Simulation summary

- AuBa4In (No. 15): r2SCAN conventional cell volume 1092 Å³, number of formula units Z 4
- Ag4Au3Bi4Cu (No. 121): r2SCAN cell volume (Z = 2) 529.0 Å³
- CaCo2O4 (P21/m): r2SCAN+rVV10 unit cell volume (14 atoms) 147.7 Å³
- TiS2 (I41/amd): GFN1-xTB (tight binding) (remark: doubtful: it relaxed to a cell whose proportions differ from the given one's by over 8%) conventional cell volume (Z = 4) 238.4 Å³
- Fe2Mn2Ni (I4mm): PET-OMat-S (machine-learned potential) (remark: not the ground state) unit-cell volume (10 atoms) 114.8 Å³
- SrRu2P2 (I4/mmm): PBEsol unit cell volume 177.2 Å³, number of atoms in the cell 10
- Mo3S8W (No. 44): r2SCAN+D3(BJ) cell volume V (24 atoms) 429.9 Å³, volume per atom 17.91 Å³
- CHf3N3Ti (No. 99): PET-OMAD-S (machine-learned potential) unit cell volume (8 atoms) 89.22 Å³
- F8HfHgLi2 (No. 82): r2SCAN conventional cell volume 278.6 Å³, number of atoms in the cell 24
- Si2Ge3C (Imm2): MS-PBEl unit cell volume (12 atoms) 215.4 Å³
- Sc4AuAg2Al (R-3m): PET-OMAD-S (machine-learned potential) volume of the conventional unit cell (hexagonal axes) 459.4 Å³, number of formula units Z 3
- BP (No. 187): PBEsol unit cell volume (2 atoms) 20.38 Å³